DFT results

When V2Fe3Si [P6_3/mmc] is calculated with r²SCAN, the E_hull is 86 meV/atom, the E_coh is 4.90 eV/atom, the DOS at the Fermi level is 0.96 per eV per atom, the Sommerfeld constant without mass enhancement is 13.56 mJ/(mol K²) and the theoretical density is 6.81 g/cm3.
We ran r²SCAN on AcFeTh2N5 [I4/mcm] and found that its E_hull is 35 meV/atom, its E_coh is 6.23 eV/atom, its DOS at the Fermi level is 0.22 per eV per atom, its Sommerfeld constant without mass enhancement is 4.68 mJ/(mol K²), its theoretical density is 10.1 g/cm3 and its formation energy with SOC is -1.335 eV/atom.
We ran PBEsol+DMFT on Hf3NbCN3 [Amm2] and found that its electronic specific-heat coefficient γ is 6.024 mJ/(mol K²).
When Sr3Au4Zn2In2 [P-3m1] is calculated with r²SCAN, the E_hull is 76 meV/atom, the E_coh is 3.02 eV/atom, the DOS at the Fermi level is 0.48 per eV per atom, the Sommerfeld constant without mass enhancement is 12.4 mJ/(mol K²), the theoretical density is 8.22 g/cm3 and the formation energy with SOC is -0.593 eV/atom.
We ran PBEsol+DMFT on a (11-20)-oriented slab of PtAu3 (thickness ≈ 7 Å, indexed as {110} in the underlying cubic cell, Ni substituted for the outermost Au) and found that its electronic specific-heat coefficient γ is 45.16 mJ/(mol K²).
We ran r²SCAN on Hf3TiC2Se2 [P3m1] and found that its E_hull is 8 meV/atom, its E_coh is 6.78 eV/atom, its DOS at the Fermi level is 0.19 per eV per atom, its Sommerfeld constant without mass enhancement is 3.60 mJ/(mol K²), its theoretical density is 10.39 g/cm3 and its formation energy with SOC is -1.275 eV/atom.
When 2H-AuAlO2 [P6_3/mmc] is calculated with PET-OMAD-S (machine-learned potential), the minimum optical phonon frequency ω_min at the Γ point (imaginary modes negative) is 60.51 cm^-1, the mean coefficient of linear thermal expansion at T = 300 K is 7.503 10⁻⁶/K, the CTE perpendicular to c at 300 K is 8.833 10⁻⁶/K, the CTE ∥ c at 300 K is 4.841 10⁻⁶/K, the mean Gruneisen parameter ⟨γ⟩ (300 K) is 1.471 and the Cp (300 K) is 75.08 J/(mol K).
We ran r²SCAN, harmonic, at constant volume on Ba3In2O6 [I4/mmm] and found that its constant-volume heat capacity at 298 K (r2SCAN, harmonic approximation) is 240 J/(mol K).